Simulation summary

Crystal  Space group  Case  Functional  Remark  Result
columbite-type MgV2O6  -  interstitial H (H_{i})  HSE  -  trap level E_t − E_v (0/+1) 2.31 eV; trap depth E_c − E_t (0/+1) 1.26 eV
Cs3Ag2PbBr9  P-3m1, no. 164  -  r²SCAN+rVV10  -  real part of the relative permittivity at 633 nm 1.6; imaginary part of the dielectric function at 633 nm 1.1
In3AlAs4  P-43m, no. 215  -  r²SCAN+rVV10  -  E_f -0.41 eV/atom
Co6NiGe2Si2  P3m1, no. 156  -  SCAN  -  magnetic moment per atom 0.61 μ_B/atom
HfZrC2  R-3m, no. 166  neutral C monovacancy (V_{C})  r²SCAN  -  change in total cell magnetization due to one vacancy 0.00 μ_B
Cd8ZrTi7O24  R3, no. 146  -  r²SCANh  -  calculated bandgap 3.99 eV
BiSbTe3  P2/m  interstitial Bi  HSE  -  trap level E_t − E_v (+1/+3) 0.55 eV; trap depth E_c − E_t (+1/+3) 0.10 eV
AlSiP3  Pnma, no. 62  interstitial H (H_{i})  DD-RSH-CAM  -  trap level E_t − E_v (-1/+1) 0.67 eV; trap depth E_c − E_t (-1/+1) 0.12 eV
SrHfO3  Pnma  N on O's site, site 8d at 0.22 0.54 0.72, in the growth that favours it most  r²SCAN with HSE06 band edges  further charges may be stable  E_form at the VBM (q = +3) -2.70 eV; E_form at the VBM (q = +2) -1.58 eV; E_form at the VBM (q = -1) 4.08 eV
CuAuLi8  I41/a, no. 88  -0.5% biaxial strain in the (001) plane  HSE  -  density of electronic states g(E) within roughly 0.4 eV on either side of the Fermi level 0.320 states/eV per atom
KCuInCl6  C2, no. 5  -  r²SCAN+rVV10 shifted to the HSE06 gap  -  refractive index (589 nm, 40° from c) 1.68; principal refractive index at 589 nm (45° from a) 1.78; refractive index at 589 nm for light polarized along b 1.81
HfBi2  Pnnm  -  r²SCAN+rVV10  -  electronic density of states at the Fermi level N(E_F) 0.22 per eV per atom
CrMnPtZn  F-43m, no. 216  -  r²SCAN  -  reflectance at a wavelength of 450 nm 46 %; reflectance at a wavelength of 550 nm 46 %; reflectance at a wavelength of 633 nm 46 %; reflectance at a wavelength of 650 nm 46 %
W2SO5  P4mm  +2.4% shear strain between [001] and [110]  mBJ  -  calculated bandgap 1.66 eV
RbKAgSb  P21/m, no. 11  -  r²SCAN+rVV10 shifted to the HSE06 gap  -  calculated offset of the absorption onset above the band gap 0.50 eV; direct absorption onset at α = 10 μm⁻¹ 2.40 eV; direct optical absorption coefficient α at λ = 589 nm 0.52 per μm; photovoltaic efficiency limit of a 0.5 μm film from direct optical transitions 17.0 %
TiMoSi  Ima2, no. 46  -  PET-MAD-S 1.6 (machine-learned potential)  -  softest optical mode frequency at q = 0 (negative if unstable) 147.0 1/cm
CuAlN  I-42d, no. 122  -  r²SCAN  -  average volume per atom 11.6 Å³ per atom
CoPd2Se2  Ibam, no. 72  -  r²SCAN  -  average partial charge on cobalt by Bader partitioning 0.37 e; average partial charge on palladium by Bader partitioning 0.10 e; average partial charge on selenium by Bader partitioning -0.28 e
Fe4Co5  I4/mmm, no. 139  -  r²SCAN  -  E_f -0.20 eV/atom
Y3IrIn5  P-62m, no. 189  -  r²SCAN  -  imaginary dielectric function ε_2 (interband only) at 3 eV 17; imaginary dielectric function ε_2 (interband only) at 5 eV 8.0
PoGa2S4  I4/m, no. 87  +3.6% biaxial strain in the (001) plane, other dimensions held  RS-DDH  -  calculated bandgap 2.77 eV
Rb3Li2VF8  P-3m1, no. 164  -  HSE  -  calculated lowest direct bandgap 3.72 eV
Y3Rh2In4  P-6, no. 174  -  r²SCAN  -  EFG tensor eigenvalue V_zz for Y 1.86 ×10²¹ V/m²; Y-site field-gradient asymmetry parameter 0.66
LaSc0.75Lu0.25O3  Pnma, no. 62  random solid solution  HSE  -  calculated band gap with SOC 5.62 eV; calculated band gap bowing parameter 0.62 eV; bowing parameter with spin-orbit coupling 1.59 eV